Calculated properties

Task: estimate the DD-RSH-CAM result for a vacant S site ($\mathrm{Va_{S}}$) in 6H-zinc monosulfide (Wyckoff site 2b, x = 1/3, y = 2/3, z = 0.29).
Answer: (0/+2) transition level above the valence band 1.96 eV, (0/+2) transition level below the conduction band 2.15 eV, (-1/0) acceptor level above the valence band 3.66 eV, (-1/0) acceptor level below the conduction band 0.45 eV, (-2/-1) double acceptor level above the valence band 3.87 eV and (-2/-1) double acceptor level below the conduction band 0.24 eV